First-principles data

1. Bi₂Ru₂O₇ (100)/MgTe₂ (100) interface: r2SCAN+rVV10 minimum atom–atom distance between film and substrate 2.73 angstrom
2. Cu₂O (110)/Sr₃SiO (100) interface: r2SCAN+rVV10 minimum atom–atom distance between film and substrate 2.05 angstrom
3. P63/mmc NbSe2(0001) on P63/mmc MoTe2(0001): r2SCAN+rVV10 minimum atom–atom distance between film and substrate 3.74 angstrom, interface dipole (ID) 0.929 eV
4. Pt (111)/Ag₃AsS₄ (010) interface: r2SCAN+rVV10 minimum atom–atom distance between film and substrate 2.24 angstrom, interface dipole (ID) 0.550 eV
5. SiO₂ (100) (P4₁2₁2)/GeAsSe (001) interface, coincidence cell 2: r2SCAN+rVV10 minimum atom–atom distance between film and substrate 2.09 angstrom
6. Re (0001)/Ba₂ZrO₄ (110) interface: r2SCAN+rVV10 minimum atom–atom distance between film and substrate 2.13 angstrom, interface dipole (ID) 2.28 eV
7. TiRe (110)/CdZnTe₂ (100) [zincblende (110)] interface: r2SCAN+rVV10 minimum atom–atom distance between film and substrate 2.52 angstrom, interface dipole (ID) 0.54 eV
8. Cmcm YGe3(010) on Fm-3m TiC(100): r2SCAN+rVV10 minimum atom–atom distance between film and substrate 1.98 angstrom, contact potential Vc 0.340 eV
9. Hf (0001)/GdScO₃ (110) interface: r2SCAN+rVV10 minimum atom–atom distance between film and substrate 2.04 angstrom, interface dipole (ID) 1.47 eV
10. YPd₃ (111)/InGaO₃ (0001) interface: r2SCAN+rVV10 minimum atom–atom distance between film and substrate 2.12 angstrom, interface dipole (ID) -0.44 eV
11. tetragonal ZrO₂ (001)/SiO₂ (110) (I-42d) interface: r2SCAN+rVV10 minimum atom–atom distance between film and substrate 1.64 angstrom, interface dipole (ID) -1.08 eV
12. MgF₂ (110)/trigonal SiO₂ (10-10) interface, coincidence cell 2: r2SCAN+rVV10 minimum atom–atom distance between film and substrate 1.61 angstrom
13. PtCoO₂ (0001)/hexagonal BN (0001) interface: r2SCAN+rVV10 minimum atom–atom distance between film and substrate 2.08 angstrom, interface dipole (ID) 1.72 eV
14. Dy (10-11)/SnTe (110) interface: r2SCAN+rVV10 minimum atom–atom distance between film and substrate 2.91 angstrom, interface dipole (ID) -1.13 eV
15. AlB2-type YSi₂ (11-20)/InSe (0001) (P6₃/mmc) interface: r2SCAN+rVV10 minimum atom–atom distance between film and substrate 3.07 angstrom, interface dipole (ID) -0.313 eV
16. P63/mmc Ti2InN(0001) on Pnnm InS(101): r2SCAN+rVV10 minimum atom–atom distance between film and substrate 2.40 angstrom, interface dipole (ID) 0.320 eV
17. Ti₂O (10-10)/NiF₂ (100) interface: r2SCAN+rVV10 minimum atom–atom distance between film and substrate 1.90 angstrom, interface dipole (ID) -2.38 eV
18. NdSb (100)/AlSb (110) interface: r2SCAN+rVV10 minimum atom–atom distance between film and substrate 2.76 angstrom, interface dipole (ID) -0.189 eV
19. YSb (100)/YNiSb (100) interface: r2SCAN+rVV10 minimum atom–atom distance between film and substrate 2.66 angstrom, interface dipole (ID) 0.39 eV
20. Fm-3m LaTe(100) on P-43m Cu3NbS4(110): r2SCAN+rVV10 minimum atom–atom distance between film and substrate 2.53 angstrom
21. hexagonal MoS₂ (0001)/cubic C (110) interface, coincidence cell 3: r2SCAN+rVV10 minimum atom–atom distance between film and substrate 3.25 angstrom
22. Bi₂Ru₂O₇ (100)/HfO₂ (010) (Pbca) interface: r2SCAN+rVV10 minimum atom–atom distance between film and substrate 2.03 angstrom
23. Pt (111)/La₂O₂S (01-11) interface: r2SCAN+rVV10 minimum atom–atom distance between film and substrate 2.07 angstrom, interface dipole (ID) 2.04 eV
24. PdSb₂ (110)/UN₂ (110) interface: r2SCAN+rVV10 minimum atom–atom distance between film and substrate 2.07 angstrom, interface dipole (ID) 1.07 eV